DFT results

La2NiGa10 (I4/mmm) by r2SCAN meta-GGA => electron-phonon resistivity at 300 K 29 μΩ-cm
ZnVGe (P4/nmm) by DFT (PBEsol) => electron-phonon resistivity at 300 K 33 μΩ-cm
HfRhPt (P6_3/mmc) by r2SCAN meta-GGA => electron-phonon resistivity at 300 K 45 μΩ-cm
Pr3NiGa10 (Pmmm) by r2SCAN meta-GGA => electron-phonon resistivity at 300 K 36 μΩ-cm
Zr4Al11Ge (Pmmm) by r2SCAN meta-GGA => electron-phonon resistivity at 300 K 18 μΩ-cm
Mg3Rh2Ir (Cmmm) by r2SCAN meta-GGA => electron-phonon resistivity at 300 K 6 μΩ-cm
Sc4Ni3Rh (Pmmm) by r2SCAN meta-GGA => electron-phonon resistivity at 300 K 9 μΩ-cm
Ti2HfN3 (Immm) by DFT (PBEsol) => electron-phonon resistivity at 300 K 19 μΩ-cm
NiAl (Pmmn) by DFT (PBEsol) => electron-phonon resistivity at 300 K 8 μΩ-cm [experiment: NiAl (β, Pm-3m): resistivity 8.4 μΩ cm (298 K)]
Ta3W2Ti (P3m1) by r2SCAN meta-GGA => electron-phonon resistivity at 300 K 25 μΩ-cm
YAu2 (I4/mmm) by r2SCAN meta-GGA => electron-phonon resistivity at 300 K 11 μΩ-cm
Sc2As (P-62m) by DFT (PBEsol) (remark: doubtful) => electron-phonon resistivity at 300 K 136 μΩ-cm